DFT results

With r2SCAN+rVV10, we obtain for GaTlFr2Cl6 (Fm-3m, no. 225) an electron DOS effective mass of 0.98 m0, an effective DOS Nc (T = 300 K) of 2.4e+19 per cm³, an energy separation to the next conduction band of 2.76 eV, an effective mass of a hole (m*h) of 0.78 m0, a m*_DOS,h of 2.7 m0 and an effective density of states in the valence band at 300 K of 1.1e+20 per cm³.
Calculations on MgPNS2 (P212121) with r2SCAN+rVV10 yield an average volume per atom of 18 Å^3/atom.
Calculations on BiYCaSrO6 (P-1, no. 2) (gap: own, wavelength: 589, thickness: 500) with r2SCAN with independent particles and r2SCAN's gap, at 589 nm yield a real part of the refractive index at 589 nm (provided the direct gap exceeds the photon energy) of 2.17 and a double refraction at 589 nm (if that is longer than the direct-gap wavelength) of 0.025.
With EAM (force field), we obtain for CuPt5 (P4/mmm, no. 123) an average volume per atom of 14 Å^3/atom.
With r2SCAN, we obtain for NaLi3Zr2S6 (C2/m) a me* of 0.74 m0.
With PBEsol, we obtain for the (111) AuTi3N surface (Pm-3m, no. 221) a surface energy σ of 2.6 J m-2.
With HSE06, we obtain for In11Sb3O24 (P1, no. 1) a computed band gap of 2.6 eV.
With r2SCAN shifted to the HSE06 gap, we obtain for ordered CaZr0.5Ti0.5N2 (P2/m, no. 10) a computed blueshift of the absorption onset from the bandgap of 0.69 eV, an absorption threshold for vertical transitions at α = 10 μm⁻¹ of 2.07 eV, an absorption coefficient at 589 nm from direct transitions of 11 per μm and an ideal solar cell efficiency for a 0.5 μm thick absorber with direct absorption only of 15.4 %.
Calculations on MnBa2SbSe5 (Cmc21, no. 36) with r2SCAN+rVV10 yield a D(EF) with spin-orbit interaction of 0.40 per eV per atom.
Calculations on the (001) VBiPbO5 surface (C2/m, no. 12) (terminated by O over V, from the bulk band edges) with HSE06 yield a surface ionisation energy of 8.1 eV.
Calculations on N on O's site in Ba3W2O9 (R-3c) (site 36f at -0.0 0.16 0.09, in the growth that favours it most) with r2SCAN with HSE06 band edges (remark: further charges may be stable) yield a charge-state 0 formation energy (EF at the VB maximum) of 2.62 eV and a charge-state -1 formation energy (EF at the VB maximum) of 4.20 eV.
Calculations on Be2CuCl6 (C2/c, no. 15) with r2SCAN+rVV10 yield an effective mass of holes at 18° to the a-axis of 4.6 m0, a mh* (∥ b) of 13 m0 and a hole mass 18° off the ab-plane normal of 18 m0.
Calculations on RbCuCrF6 (C2) with r2SCAN+U yield a magnetic moment per atom of 0.0 Bohr magnetons per atom.
Calculations on Fr2LiAmI6 (Fm-3m) with HSE06 yield a computed direct band gap of 1.64 eV.
Calculations on CuNb2Sb3 (P-4m2) with LDA yield an average volume per atom of 19 Å^3/atom.
Calculations on AgCa3Si3 (C2/m, no. 12) with r2SCAN yield a stiffness coefficient c11 of 104 GPa, a stiffness coefficient c12 of 34.7 GPa, a stiffness coefficient c13 of 31.2 GPa, a stiffness coefficient c22 of 125 GPa, a stiffness coefficient c23 of 24.4 GPa and a stiffness coefficient c33 of 118 GPa.
Calculations on In4BP5 (R3m, no. 160) with AM05 yield an electronic density of states near the Fermi level (within about 0.2 eV) of 0.035 states/eV per atom.
Calculations on CoNiPd (I4mm) with r2SCAN yield a 3d-projected electron count per Co site in the occupied bands of 7.7, a DOS-weighted average of E − EF over occupied Co 3d states of -2.84 eV, a 3d-projected electron count per Ni site in the occupied bands of 8.8, a DOS-weighted average of E − EF over occupied Ni 3d states of -2.13 eV, a 4d-projected electron count per Pd site in the occupied bands of 9.3 and a DOS-weighted average of E − EF over occupied Pd 4d states of -3.41 eV.
With r2SCAN, we obtain for InCu2Tm2 (P4/mbm, no. 127) a λe-ph of 0.56, a relative contribution of the three lowest phonon branches to λ of 23 %, a superconducting Tc without 4f moments of 1.3 K, an anisotropic superconducting Tc neglecting 4f magnetic moments of 1.5 K, a McMillan Tc neglecting 4f magnetic moments of 1.5 K and a superconducting Tc^AD with 4f magnetism ignored of 1.5 K.
With r2SCAN with spin–orbit coupling, we obtain for positive charge carriers (holes) in ordered Cd0.5Zn0.5Te0.25Se0.75 (C2, no. 5) a largest ratio of power factor to scattering time at 300 K of 6.2 ×10¹⁰ W/(m K² s), a largest ratio of power factor to scattering time at 600 K of 20 ×10¹⁰ W/(m K² s) and a largest ratio of power factor to scattering time at 900 K of 39 ×10¹⁰ W/(m K² s).
With r2SCAN, we obtain for Al2Mg3Ba (C2/m, no. 12) a Drude plasma frequency of 3.32 eV, an rms band velocity at the Fermi level of 4.94 ×10⁵ m/s, a ρ0λ product of 24.0 ×10⁻¹⁶ Ω m², a ħω_p,min of 2.43 eV, a maximum plasma frequency of 3.95 eV and a product of resistivity and electron mean free path along the most favourable axis of 17.7 ×10⁻¹⁶ Ω m².
Calculations on the Mg-Mg pair (MgHf–MgHf) in ordered Hf0.5Zr0.5O2 (Pc, no. 7) (modeled as an ordered alloy) with r2SCAN (remark: the host may rearrange around Mg_Hf–Mg_Hf(0); the host may rearrange around Mg_Hf(0)) yield a complex binding energy (energy cost of separating the pair) for (Mg_Hf–Mg_Hf)^× from Mg_Hf^× + Mg_Hf^× of 1.88 eV.
Calculations on Hf4BN3 (Pm-3m) with r2SCAN+rVV10 yield a magnetic moment per atom of 0.0 Bohr magnetons per atom.
With r2SCAN, we obtain for B on Mg's site next to Sc on Mg's site in MgO (Fm-3m) (remark: B_Mg–Sc_Mg(-2) has rearranged away from the named sites; some electrons of B_Mg(-2) may be the host's own) a complex binding energy (energy cost of separating the pair) for (B_Mg–Sc_Mg)′′ from B_Mg′′ + Sc_Mg^× of 1.70 eV.
Calculations on ordered Hg0.25Cd0.25Zn0.5Te0.25Se0.75 (Pm, no. 6) with SevenNet-0 (machine-learned potential) yield a ΔHf of -0.5 eV/atom.
Calculations on a neutral Nb vacancy in AlB2-type NbB2 (P6/mmm) (Nb-rich) with r2SCAN yield a formation energy without structural relaxation of 1.52 eV and a ΔM_tot of 0.0 μ_B.
Calculations on SnZnMgSe4 (I-4, no. 82) with r2SCAN+rVV10 yield an EFG Vzz (Mg) of 0.077 ×10²¹ V/m², an electric field gradient asymmetry η at the magnesium nucleus of 0.00, a magnitude of e²qQ/h at the Mg site of 0.371 MHz, a Mg NQR frequency ν_NQR (highest line) of 0.111 MHz, an EFG Vzz (Zn) of 0.64 ×10²¹ V/m² and an electric field gradient asymmetry η at the zinc nucleus of 0.00.
With r2SCAN, we obtain for the (01-12) surface of SrCa2V2O8 (R-3) (ending in O over Ca, from the bulk band edges) a surface ionisation energy of 6.9 eV.
Calculations on FeGaIrO6 (P-31c) with r2SCAN+U yield an EFG Vzz (O) of 6.46 ×10²¹ V/m², an electric field gradient asymmetry η at the oxygen nucleus of 0.87, a magnitude of e²qQ/h at the O site of 4.00 MHz and an O NQR frequency ν_NQR (highest line) of 1.08 MHz.
Calculations on Ga3Au4ScSr2 (P-4m2, no. 115) with r2SCAN yield a magnitude of e²qQ/h at the Sc site of 12.4 MHz and a Sc NQR frequency ν_NQR (highest line) of 2.65 MHz.
With LAK, we obtain for SnGe5S6 (P2/m, no. 10) a computed band gap of 0.0 eV.
With r2SCAN, we obtain for Sr2Ir(OH)8 (P21/c) a stiffness coefficient c11 of 100 GPa, a stiffness coefficient c12 of 39.7 GPa, a stiffness coefficient c13 of 39.1 GPa, a stiffness coefficient c22 of 99.2 GPa, a stiffness coefficient c23 of 43.7 GPa and a stiffness coefficient c33 of 99.9 GPa.